Crystal  Space group  System  Method  Result
tetragonal Bi₂NiO₆  P4₂/mnm, no. 136  Bi 4f core level, reference: bismuth, in space group 166  r²SCAN  Fermi-referenced E_B 156.81 eV; core-level shift (CLS) -0.19 eV; initial-state term of the binding energy shift ΔE_B -0.74 eV; final-state relaxation component of ΔBE 0.55 eV
ScTa2Al4  I4/mmm  Ta 4f core level, reference: tantalum, in space group 229  r²SCAN  Fermi-referenced E_B 22.03 eV; core-level shift (CLS) 0.43 eV; initial-state term of the binding energy shift ΔE_B 0.35 eV; final-state relaxation component of ΔBE 0.08 eV
orthorhombic HfNiGe  Pnma, no. 62  Hf 4f core level, reference: hafnium, in space group 194  r²SCAN  Fermi-referenced E_B 14.55 eV; core-level shift (CLS) 0.35 eV; initial-state term of the binding energy shift ΔE_B 0.22 eV; final-state relaxation component of ΔBE 0.13 eV
monoclinic Y₂Mo₃Si₄  P2₁/c, no. 14  Si 2p3/2 core level  HSE  Fermi-referenced E_B 98.95 eV
orthorhombic BiTi₈O₇  Cmmm, no. 65  Ti 2p core level, reference: titanium, in space group 194  r²SCAN  Fermi-referenced E_B 454.66 eV; core-level shift (CLS) 0.86 eV; initial-state term of the binding energy shift ΔE_B 0.98 eV; final-state relaxation component of ΔBE -0.12 eV
V-phase Sc₂AlSi₂  -  Sc 2p3/2 core level  HSE  Fermi-referenced E_B 398.33 eV
hexagonal RuB  P6̄m2, no. 187  Ru 3d core level, reference: ruthenium, in space group 194  r²SCAN  Fermi-referenced E_B 280.23 eV; core-level shift (CLS) 0.23 eV; initial-state term of the binding energy shift ΔE_B -0.09 eV; final-state relaxation component of ΔBE 0.32 eV
D03 TaW₃  -  Ta 4f core level, reference: tantalum, in space group 229  r²SCAN  Fermi-referenced E_B 21.97 eV; core-level shift (CLS) 0.37 eV; initial-state term of the binding energy shift ΔE_B 0.09 eV; final-state relaxation component of ΔBE 0.27 eV
cubic Ti₃AlC₄  Pm3̄m, no. 221  Ti 2p core level, reference: titanium, in space group 194  r²SCAN  Fermi-referenced E_B 453.76 eV; core-level shift (CLS) -0.04 eV; initial-state term of the binding energy shift ΔE_B -0.69 eV; final-state relaxation component of ΔBE 0.65 eV
cubic BaPtSi  P2₁3, no. 198  Si 2p3/2 core level  HSE  Fermi-referenced E_B 98.76 eV